Computed values

compound & space group & system & method & remark & result \\
\hline
strontium lanthanum gallate & I4mm, tetragonal & Zr$_\text{La}$ & r2SCAN with HSE06 band edges & further charges may be stable & zero-phonon transition energy for hole capture by the q = 0 defect 4.23 eV; reorganisation energy λ for hole capture by a centre of charge 0 1.27 eV; mean phonon energy ħω for hole capture at q = 0 44 meV; classical hole capture barrier (q = 0) 1.72 eV; free-to-bound emission peak (radiative hole capture, initial q = 0) 2.95 eV; emission FWHM at room temperature for hole capture in charge state 0 0.67 eV \\
antifluorite dipotassium hexachloroplatinate & Fm$\bar{3}$m, cubic & Li$_\text{i}$ & r2SCAN+rVV10 with HSE06 band edges & further charges may be stable & zero-phonon transition energy for hole capture by the q = 0 defect 2.14 eV; reorganisation energy λ for hole capture by a centre of charge 0 0.87 eV; mean phonon energy ħω for hole capture at q = 0 30 meV; lower bound on the HR factor for hole capture at charge 0 29.2; classical hole capture barrier (q = 0) 0.46 eV; free-to-bound emission peak (radiative hole capture, initial q = 0) 1.27 eV \\
2-MnP4 & P-1 & S on P's site, site 2i at 0.24 0.83 0.12 & r2SCAN with HSE06 band edges & - & zero-phonon transition energy for hole capture by the q = 0 defect 0.88 eV; reorganisation energy λ for hole capture by a centre of charge 0 0.36 eV; mean phonon energy ħω for hole capture at q = 0 37 meV; lower bound on the HR factor for hole capture at charge 0 9.7; classical hole capture barrier (q = 0) 0.18 eV; free-to-bound emission peak (radiative hole capture, initial q = 0) 0.52 eV \\
BiZn2VO6 & P-1 & Cr on Zn's site, site 2i at 0.28 0.39 0.67 & r2SCAN with HSE06 band edges & - & zero-phonon transition energy for hole capture by the q = +1 defect 2.12 eV; reorganisation energy λ for hole capture by a centre of charge +1 0.97 eV; mean phonon energy ħω for hole capture at q = +1 73 meV; lower bound on the HR factor for hole capture at charge +1 13.3; classical hole capture barrier (q = +1) 0.34 eV; free-to-bound emission peak (radiative hole capture, initial q = +1) 1.15 eV \\
3R-AgScO$_{2}$ & - & V$_\text{O}$ & r2SCAN with HSE06 band edges & further charges may be stable & ZPL energy for electron capture by the +1 charge state 1.84 eV; Franck–Condon shift for electron capture at charge +1 0.44 eV; ⟨ħω⟩ (e⁻ capture, initial q = +1) 42 meV; Huang–Rhys factor (lower bound) for electron capture in the +1 charge state 10.3; classical nonradiative multiphonon (NMP) barrier for electron capture in charge state +1 1.12 eV; PL peak position for radiative electron capture by the +1 charge state 1.40 eV \\
BiAuO$_{3}$ & Pnma, orthorhombic & V$_\text{O}$, 8d: 0.12, 0.55, 0.69 & r2SCAN+rVV10 with HSE06 band edges & further charges may be stable & ZPL energy for electron capture by the +1 charge state 1.18 eV; Franck–Condon shift for electron capture at charge +1 0.58 eV; ⟨ħω⟩ (e⁻ capture, initial q = +1) 34 meV; Huang–Rhys factor (lower bound) for electron capture in the +1 charge state 17.0; classical nonradiative multiphonon (NMP) barrier for electron capture in charge state +1 0.15 eV; PL peak position for radiative electron capture by the +1 charge state 0.59 eV \\
hafnium triselenide & P2$_{1}$/m, monoclinic & N$_\text{Se}$, crystallographic site 2e, x/a = 0.61, y/b = 0.25, z/c = 0.83 & r2SCAN+rVV10 with HSE06 band edges & - & ZPL energy for electron capture by the 0 charge state 0.56 eV; Franck–Condon shift for electron capture at charge 0 0.38 eV; ⟨ħω⟩ (e⁻ capture, initial q = 0) 36 meV; Huang–Rhys factor (lower bound) for electron capture in the 0 charge state 10.7; classical nonradiative multiphonon (NMP) barrier for electron capture in charge state 0 0.02 eV \\
2H-tungsten(IV) sulfide & P6$_{3}$/mmc, hexagonal & Ru$_\text{W}$ & r2SCAN+rVV10 with HSE06 band edges & - & ZPL energy for electron capture by the +1 charge state 1.09 eV; Franck–Condon shift for electron capture at charge +1 0.16 eV; ⟨ħω⟩ (e⁻ capture, initial q = +1) 21 meV; Huang–Rhys factor (lower bound) for electron capture in the +1 charge state 7.8; classical nonradiative multiphonon (NMP) barrier for electron capture in charge state +1 1.31 eV; PL peak position for radiative electron capture by the +1 charge state 0.93 eV \\